1. HgZn2Te3 (Cc): r2SCAN+rVV10 conventional cell volume (24 atoms) 722.2 Å³
2. Ga₅InP₅As (P3m1): PET-MAD-S 1.6+D3(BJ) (machine-learned potential) cell volume 254.6 Å³, number of atoms in the cell 12
3. AlIn₄N₅ (R3m): GGA-PBEsol cell volume V (hexagonal axes) 433.8 Å³, number of formula units Z 3
4. KF·2H2O (Pmc21): GGA-PBE cell volume 193.6 Å³, number of atoms in the cell 16
5. Pt₅Co (P6̄2m): HSE volume of the conventional unit cell (Z = 1) 89.31 Å³, volume per atom 14.89 Å³
6. RuCu₂AgF₈ (P1̄): r2SCAN+U unit cell volume (Z = 1) 156.6 Å³
7. NaGdAg₃Ir₃S₈O₃₂ (C2): r²SCAN unit cell volume 1212 Å³, number of atoms in the cell 96
8. MoRuAu₂O₆ (P3): r2SCAN+U volume of the unit cell 802.2 Å³, number of atoms in the cell 60
9. Zn₃FeSr₂As₄ (P3m1): r²SCAN unit cell volume (10 atoms) 221.2 Å³
10. WV₂O₈ (Cmcm): r2SCAN+rVV10 cell volume V (Z = 4) 557.5 Å³, volume per atom 12.67 Å³
11. Al₃B₅P₅As₃ (P3m1): PET-OMAD-S (machine-learned potential) unit-cell volume (Z = 1) 245.4 Å³
12. beta-Sb₂Te₃: PBE+D4 unit cell volume 636.0 Å³, number of atoms in the cell 20